crystal  space group  system  theory  remark  result
Mg8Cu2AlZn  P422  -0.5% uniaxial strain along [001]  DFT-HSE06  -  calculated E<sub>gap</sub> 0.00 eV
a-Ga<sub>0.74</sub>Sn<sub>0.26</sub>O<sub>1.63</sub>  -  -  r2SCAN+rVV10  a learned potential made the glass  high-frequency dielectric constant 3.84; ε<sub>static</sub> 12.7
BiNaRb<sub>2</sub>Cl<sub>6</sub>  P2<sub>1</sub>/c  -  r2SCAN shifted to the HSE06 gap with spin–orbit coupling  -  optical absorption edge at 1 μm⁻¹ (direct transitions only) 3.84 eV; calculated offset of the absorption onset above the band gap 0.02 eV; optical absorption edge at 10 μm⁻¹ (direct transitions only) 3.94 eV; α<sub>direct</sub> at λ = 589 nm 0.00 per μm; ideal solar cell efficiency η (thickness L = 0.5 μm, direct absorption) 0.2 %
AlCuNi<sub>6</sub>  P4/mmm  -  DFT-r2SCAN  -  density of states at the Fermi level 0.68 per eV per atom
Bi<sub>4</sub>AlIn<sub>3</sub>  R3m  on the lattice of In3AlSb4  DFT-r2SCAN  -  average nearest-neighbor distance ⟨d<sub>NN</sub>⟩ 2.775 Å; ⟨d⟩ from the Bi site to its 4 NNs 2.799 Å
HfP  R3m  -  DFT-r2SCAN  -  ρλ along the worst axis 97.1 ×10⁻¹⁶ Ω m²
ZnMgS<sub>2</sub>  P-4m2  sulfur-on-zinc antisite defect  r2SCAN with HSE06 band edges  -  N<sub>unpaired</sub> (q = +2) 0.00; N<sub>unpaired</sub> (q = +1) 1; N<sub>unpaired</sub> (q = 0) 0.00; N<sub>unpaired</sub> (q = -1) 1; N<sub>unpaired</sub> (q = -2) 0.00
Ni<sub>2</sub>Ge(001)/MgAl<sub>2</sub>Se<sub>4</sub>(0001)  -  -  r2SCAN+rVV10  this method failed a lab check: work of separation  work of separation 0.712 J/m2